Computed values

According to r2SCAN meta-GGA, tetragonal YSc2ZrSb2 in I4mm, #107 has a bandwidth of spin-wave excitations of 713 meV.
At the r2SCAN meta-GGA level, tetragonal V2MoRh in P4/mmm, #123 shows a bandwidth of spin-wave excitations of 192 meV.
According to r2SCAN meta-GGA, Tl2MnBr5 in P4/mmm has a bandwidth of spin-wave excitations of 129 meV.
According to r2SCAN meta-GGA, hexagonal Ta6FeAs2 in P-62m, #189 (remark: The state that began with all its spins parallel has lost its moments, and lies 0.99 meV per spin above this order in r2SCAN, which is far less than parallel spins do in the model. So its spins don't follow the model, and none of these values can be relied on) has a bandwidth of spin-wave excitations of 104 meV.